Formula	Symmetry	Theory	Volume of the unit cell [Å³]	Number of atoms in the cell	Volume per atom [Å³]
FeMnNi₅Pt	Amm2	MACE-MPA-0 (machine-learned potential)	191.8	16	11.99